compound & symmetry & theory & mean interatomic distance between tungsten and its 6 nearest neighbouring atoms [Å] & mean interatomic distance between hafnium and its 6 nearest neighbouring atoms [Å] \\
\hline
Mo$_2$WHfTe$_8$ & C2 & r²SCAN+rVV10 & 2.744 & 2.833 \\